Computed values

Y6N3SeS2 (#12) by r2SCAN meta-GGA => Vzz at the Se nucleus 4.78 ×10²¹ V/m², η of the EFG at Se 0.08, Vzz at the S nucleus 2.41 ×10²¹ V/m², η of the EFG at S 0.04, abs(CQ) for S 4.04 MHz, highest pure quadrupole resonance frequency of sulfur 2.02 MHz
TlHgInI2 (P21/m) by r²SCAN+rVV10 => Vzz at the In nucleus 3.03 ×10²¹ V/m², η of the EFG at In 0.67, abs(CQ) for In 56.6 MHz, highest pure quadrupole resonance frequency of indium 9.09 MHz
PtPS (#60) by r²SCAN+rVV10 => Vzz at the P nucleus -7.55 ×10²¹ V/m², η of the EFG at P 0.99, Vzz at the S nucleus -12.5 ×10²¹ V/m², η of the EFG at S 1, abs(CQ) for S 21.0 MHz, highest pure quadrupole resonance frequency of sulfur 12.1 MHz
LaPt3Ga4 (#123) by r2SCAN meta-GGA => Vzz at the La nucleus 12.4 ×10²¹ V/m², η of the EFG at La 0.00, abs(CQ) for La 61.8 MHz, highest pure quadrupole resonance frequency of lanthanum 13.2 MHz, Vzz at the Ga nucleus -1.80 ×10²¹ V/m², η of the EFG at Ga 0.45